r2SCAN run on LaPd₄In₆ in P-6m2 finished: EFG V_zz (La) = -6.91 ×10²¹ V/m², EFG asymmetry parameter η at the La site = 0.00, size of the La NMR quadrupolar coupling C_Q = 34.4 MHz, highest ν_NQR(La) = 7.37 MHz
PBEsol+DMFT run on Fe₂CoPt₃ in P2/m finished: maximum long-time d-shell magnetic moment in the paramagnetic phase = 2.707 Bohr magnetons, largest unscreened (instantaneous) d-shell local moment = 2.899 Bohr magnetons
r²SCAN with HSE06 band edges run on ilmenite-type LiNbO3 in R-3, N on O's site, in the growth that favours it most (remark: further charges may be stable) finished: formation energy for E_F in the middle of the band gap = 2.37 eV
r2SCAN run on Y₂W₂Ge₂C in C2/m finished: DOS at E_F with SOC = 0.24 per eV per atom
r2SCAN run on Zn3(BO3)(PO4) in Cm, at 300 K finished: κ_L ∥ a (within one 100 nm grain) = 1.5 W/m-K, b-axis κ_ph within one 100 nm crystallite = 1.3 W/m-K, lattice thermal conductivity along the c axis within a single 100 nm grain = 1.8 W/m-K
r2SCAN run on Y₃AlTiS₇ in P6₃ finished: stiffness coefficient c11 = 105 GPa, stiffness coefficient c12 = 40.2 GPa, stiffness coefficient c13 = 42.4 GPa, stiffness coefficient c33 = 130 GPa, stiffness coefficient c44 = 43.1 GPa
r²SCAN+rVV10 run on Cs₂GeCl₆ in Fm-3m (remark: without LO-TO splitting) finished: highest phonon wavenumber at q = 0 (without LO–TO splitting) = 302 cm-1
r2SCAN run on RhTe2 in C2/m finished: real part of the dielectric constant at a wavelength of 633 nm = 12, imaginary dielectric function ε_2(633 nm) = 25
r2SCAN run on Sr₂Pt₃O₈ in R-3m finished: phonon cutoff frequency = 659 cm-1, highest long-wavelength LO phonon frequency ω_LO = 658 cm-1, phonon band center = 364 cm-1, first-moment Debye temperature = 699 K, widest gap in the phonon density of states = 15 cm-1, vibrational zero-point energy = 67.7 meV/atom
r²SCAN+U run on Rb₄CuCo₂O₇ in P-1 finished: number of 2p electrons per oxygen atom in filled states = 5.1, occupied O 2p band centre relative to the VBM = -2.16 eV
HSE06+D3 run on AlSF in P3m1 finished: calculated bandgap = 5.7 eV
PBEsol run on CaPd₂PAs in I4mm finished: lowest q = 0 optical phonon frequency ν_opt (minus sign if imaginary) = 79.88 cm-1, basal-plane ρ_e-ph at room temperature = 31.94 μΩ-cm, 300 K lattice-scattering resistivity along c = 13.46 μΩ-cm, EPC constant λ = 0.473, electron mean free path λ (300 K) = 6.525 nm
r²SCAN+rVV10 run on CuICl in P-1 finished: energy above the convex hull = 14 meV/atom, crystal binding energy relative to isolated atoms = 2.77 eV per atom, density = 4.70 g/cm^3, DFT+SOC formation energy = -0.470 eV per atom
Boltzmann equation in the hybrid HSE06 run on Mg₃ZnTi₄O₁₂ in R3, temperature: 300 finished: κ_l,avg (HSE06, T = 300 K) = 6.2 W/m-K, lattice thermal conductivity along the least conductive direction at room temperature (BTE, HSE06) = 5.79 W/m-K, ratio of κ_L along the most conductive direction to that along the least conductive at room temperature (Boltzmann transport, HSE06) = 1.09, average fractional linewidth Γ/ω at room temperature from the HSE06 phonon BTE = 2.46 %, wave-like tunneling fraction of κ_L at room temperature from the Boltzmann transport equation with HSE06 = 13.60 %
HSE06, of the electrons alone, at long wavelengths run on Sc₂ZrO₅ in Cmcm finished: refractive index anisotropy (Δn) = 0.049, refractive index n = 1.922
r2SCAN run on Sr₂GeSi in Amm2 finished: EFG V_zz (Ge) = -10.8 ×10²¹ V/m², EFG asymmetry parameter η at the Ge site = 0.74, size of the Ge NMR quadrupolar coupling C_Q = 51.1 MHz, highest ν_NQR(Ge) = 8.13 MHz, EFG V_zz (Si) = -4.37 ×10²¹ V/m², EFG asymmetry parameter η at the Si site = 0.81